[r2SCAN+rVV10] hexagonal GaSi4As [#186]: net moment per formula unit = 0.00 μB
[r2SCAN0] orthorhombic HfMoO4 [#65] (remark: the magnetic order is undecided): net moment per formula unit = 2.00 μB
[revTPSS] monoclinic Ca3AgZn [#11]: net moment per formula unit = 0.00 μB
[r2SCAN] HoTiGe [P4/nmm]: net moment per formula unit = 5.29 μB